First-principles data

(10-1) As2OS2 surface (space group P-1, #2) by r2SCAN+D4 => VBM depth below vacuum 5.8 eV
CoB2F8 (space group C2/c, #15) by hybrid DFT (HSE06) => computed bandgap 5.5 eV
Mn3Nb2Hf (space group P4/mmm, #123) by PET-OMat-S (machine-learned potential) => C44 53.67 GPa, Voigt-Reuss-Hill Poisson ratio ν_VRH 0.322, polycrystalline longitudinal sound velocity 5.393 km/s, vt (polycrystal) 2.766 km/s, elastic Debye temperature θD 375.2 K
CaO2 (space group Immm) by HSEsol => computed direct gap Eg,dir 4.619 eV